First-principles data

Calculations on trigonal NiPtRuSi6 (P3m1, trigonal) with MACE-MPA-0 (machine-learned potential) yield a unit cell volume of 135.6 Å³ and a number of atoms in the cell of 9. Calculations on trigonal SnZnN2 (P3m1, trigonal) with revPBE+D3(BJ) yield a volume of the conventional unit cell of 54.82 Å³, a number of formula units Z of 1 and a volume per atom of 13.70 Å³. With PBE+D3(BJ), we obtain for cubic Hg3CdTe4 (P-43m, cubic) a unit cell volume of 273.0 Å³ and a number of formula units Z of 1. Calculations on tetragonal LaOCl (P4/nmm, tetragonal) with SevenNet-0 (machine-learned potential) yield a unit cell volume (Z = 2) of 119.1 Å³ and a volume per atom of 19.85 Å³. With GGA-PBEsol, we obtain for tetragonal SrHF (P4/nmm, tetragonal) a cell volume (6 atoms) of 96.73 Å³. With GGA-PBEsol, we obtain for Al4PAs2Sb (Pmm2) a conventional cell volume (8 atoms) of 189.5 Å³ and a volume per atom of 23.69 Å³. With PET-OMat-S (machine-learned potential), we obtain for hcp Sc (P63/mmc, hexagonal) a unit cell volume of 49.34 Å³ and a number of atoms in the cell of 2. With GGA-PBEsol, we obtain for rhombohedral Ga4C3 (R-3m, rhombohedral) a cell volume V (hexagonal axes) of 257.3 Å³ and a number of formula units Z of 3. With r²SCAN, we obtain for double perovskite DyBa2SbO6 a unit cell volume (40 atoms) of 602.6 Å³. With GGA-PBE, we obtain for WC2 (P6422) a unit cell volume of 80.38 Å³, a number of atoms in the cell of 9 and a volume per atom of 8.931 Å³. Calculations on 2H-WSe2 (P63/mmc, hexagonal) with PBE+D3(BJ) yield a unit cell volume (6 atoms) of 119.2 Å³. With rev-vdW-DF2, we obtain for trigonal AlScN2 (P3m1, trigonal) a unit-cell volume of 49.77 Å³, a number of atoms in the cell of 4 and a volume per atom of 12.44 Å³. With r²SCAN, we obtain for cubic HfO2 (Pa-3, cubic) a cell volume V of 135.5 Å³, a number of atoms in the cell of 12 and a volume per atom of 11.29 Å³. Calculations on kesterite ZnAg2GeS4 with r²SCAN yield a conventional cell volume of 343.5 Å³ and a number of formula units Z of 2. With GGA-PBE, we obtain for monoclinic ZrGe3O8 (P2/m, monoclinic) a cell volume V (12 atoms) of 129.5 Å³. With PET-OMAD-S (machine-learned potential), we obtain for trigonal Cu4Ca2SiGe (P-3m1, trigonal) a volume of the unit cell (8 atoms) of 141.9 Å³. Calculations on monoclinic TiSe3 (P21/m, monoclinic) with r²SCAN yield a unit cell volume (8 atoms) of 181.0 Å³. With SevenNet-0+D3(BJ) (machine-learned potential), we obtain for trigonal ScRbSbH (P3m1, trigonal) a cell volume (4 atoms) of 118.9 Å³. Calculations on tetragonal AgNa2PO4 (I-42m, tetragonal) with PET-MAD-S 1.6 (machine-learned potential) yield a unit cell volume of 217.6 Å³, a number of atoms in the cell of 16 and a volume per atom of 13.60 Å³. Calculations on trigonal NiCo2Ru3 (P-3m1, trigonal) with PET-OMat-S (machine-learned potential) yield a volume of the conventional unit cell of 74.61 Å³ and a number of formula units Z of 1. Calculations on trigonal MgCd3S2Se2 (P3m1, trigonal) with RPBE yield a unit cell volume of 224.4 Å³, a number of formula units Z of 1 and a volume per atom of 28.05 Å³. Calculations on cubic PbRhTiLi (F-43m, cubic) with GGA-PBEsol yield a conventional cell volume (16 atoms) of 252.2 Å³. With r²SCAN, we obtain for tetragonal TiAg2BeS4 (I-42m, tetragonal) a volume of the conventional unit cell (16 atoms) of 323.5 Å³. Calculations on Ti3Ir2ZnO (Fd-3m) with r²SCAN yield a cell volume V (Z = 16) of 1497 Å³.